Simulation summary

Crystal & Symmetry & System & Functional & Remark & Effective mass of electrons [m_0] & experiment \\
\hline
PuCa$_2$Cs$_3$Cl$_9$ & P$\bar{3}$m1, trigonal & - & r2SCAN+rVV10 & - & 2.60 & - \\
Rb3CdB5O10 & P21/c & - & r²SCAN & - & 0.60 & - \\
SrCs$_2$Cl$_4$ & I4/mmm, tetragonal & - & r²SCAN & - & 0.45 & - \\
C4H10N4Se2 & P-1 & at 4 GPa & r2SCAN+D3(BJ)-ATM & - & 1.93 & - \\
elpasolite EuNaCs$_2$Cl$_6$ & - & - & r2SCAN+rVV10 & - & 6.30 & - \\
V$_2$Cu$_6$S$_4$TeSe$_3$ & Cm, monoclinic & +1% biaxial strain in the (001) plane & GGA-PBEsol & doubtful & 1.44 & - \\
CsMgPO4·6H2O & P63mc & - & r2SCAN+rVV10 & - & 0.49 & - \\
Sc$_3$BSe$_6$ & Cmc2$_1$, orthorhombic & - & r²SCAN & - & 0.94 & - \\
LuTlRb$_2$Cl$_6$ & P4/mmm, tetragonal & - & GGA-PBEsol & - & 0.84 & - \\
PbLi$_2$Cs$_2$Br$_6$ & C2/m, monoclinic & - & r2SCAN+rVV10 & - & 0.75 & - \\
TlLi$_5$O$_4$ & P4$_2$/nmc, tetragonal & - & r²SCAN & - & 0.57 & - \\
LaKO$_2$ & P6$_3$/mmc, hexagonal & on the lattice of KYO2 & r²SCAN & - & 0.86 & - \\
KAg2CeCl8 & P-1, #2 & - & r2SCAN+rVV10 & - & 1.80 & - \\
LiIn2S3I & Cm & on the lattice of LiIn2Se3I & rSCAN & - & 0.31 & - \\
Pd$_3$MnO$_8$ & R$\bar{3}$m, rhombohedral & - & r²SCAN & - & 1.50 & - \\
MoY$_2$Ba$_3$O$_9$ & Immm, orthorhombic & - & r²SCAN & - & 1.80 & - \\
C$_{15}$H$_{14}$O$_3$ & Pc, monoclinic & - & r2SCAN+rVV10 & - & 23.00 & - \\
AgPtF6 & C2/m & - & r²SCAN & - & 6.50 & - \\
CdRb$_2$Cl$_3$F & Immm, orthorhombic & - & r2SCAN+rVV10 & - & 0.48 & - \\
PuIBrF & R3m, rhombohedral & - & r2SCAN+rVV10 & - & 19.00 & - \\
ZnCdTe$_2$ & Cm, monoclinic & - & r2SCAN+rVV10 & - & 0.12 & - \\
CsNaFe2I8 & P-3 & - & r2SCAN+U+rVV10 & - & 13.00 & - \\
NaAlSe2 & I-42d & - & GGA-PBEsol & - & 0.21 & - \\
TaSrRbO$_4$ & P2$_1$/m, monoclinic & - & r²SCAN & - & 0.57 & - \\
rubidium chloride & R3m, rhombohedral & - & HISS & - & 0.44 & RbCl (phase not stated): electron mass = 1.03 m_e (polaron mass, at 5 K or lower, cyclotron resonance) \\
CsKS$_2$H$_2$ & Pm, monoclinic & - & r2SCAN+rVV10 & - & 0.46 & - \\
tetragonal calcium chloride & - & - & r2SCAN+rVV10 & - & 0.95 & - \\
C$_{16}$H$_{14}$CdN$_4$O$_2$Se$_2$ & P2$_1$/c, monoclinic & - & r2SCAN+rVV10 & - & 2.80 & - \\
LuHO & F-43m & - & r²SCAN & - & 0.62 & - \\
Hg$_2$CdBeTe$_4$ & P$\bar{4}$2m, tetragonal & - & GGA-PBEsol & - & 0.04 & - \\
SbAsTeSe2 & R3m & - & r2SCAN+rVV10 & - & 0.14 & - \\
HgMg$_3$S$_2$Se$_2$ & R3m, rhombohedral & - & r²SCAN & - & 0.20 & - \\